Calculated properties

Ta2OsB2 in P4/mnc, no. 128, (101) surface by BEEF-vdW, on RPBE's structures -> H adsorption energy (BEEF-vdW) -0.65 eV